Calculated properties

## Ca2Rh [Fm-3m, #225]
DFT-r2SCAN results
isochoric heat capacity CV at T = 50 K: 32.1 J/(mol K)
isochoric heat capacity CV at T = 100 K: 56.7 J/(mol K)
isochoric heat capacity CV at T = 200 K: 69.3 J/(mol K)
isochoric heat capacity CV at T = 298 K: 72.3 J/(mol K)
isochoric heat capacity CV at T = 600 K: 74.1 J/(mol K)
isochoric heat capacity CV at T = 1000 K: 74.7 J/(mol K)

## monoclinic Ga2S3 [Cc]
DFT-r2SCAN results
isochoric heat capacity CV at T = 50 K: 28.0 J/(mol K)
isochoric heat capacity CV at T = 100 K: 60.5 J/(mol K)
isochoric heat capacity CV at T = 200 K: 97.0 J/(mol K)
isochoric heat capacity CV at T = 298 K: 110.5 J/(mol K)
isochoric heat capacity CV at T = 600 K: 121.0 J/(mol K)
isochoric heat capacity CV at T = 1000 K: 123.5 J/(mol K)
measured: heat capacity = 24.999 cal/(mol K) (298 K)

## rutile-type ruthenium(IV) oxide (RuO2)
DFT-r2SCAN results
isochoric heat capacity CV at T = 50 K: 3.9 J/(mol K)
isochoric heat capacity CV at T = 100 K: 16.2 J/(mol K)
isochoric heat capacity CV at T = 200 K: 39.9 J/(mol K)
isochoric heat capacity CV at T = 298 K: 54.0 J/(mol K)
isochoric heat capacity CV at T = 600 K: 68.4 J/(mol K)
isochoric heat capacity CV at T = 1000 K: 72.3 J/(mol K)
measured: heat capacity = 56.52 J/(mol K) (298 K)

## CaMgAg [Pnma]
DFT-r2SCAN results
isochoric heat capacity CV at T = 50 K: 28.5 J/(mol K)
isochoric heat capacity CV at T = 100 K: 54.0 J/(mol K)
isochoric heat capacity CV at T = 200 K: 68.4 J/(mol K)
isochoric heat capacity CV at T = 298 K: 71.7 J/(mol K)
isochoric heat capacity CV at T = 600 K: 74.1 J/(mol K)
isochoric heat capacity CV at T = 1000 K: 74.7 J/(mol K)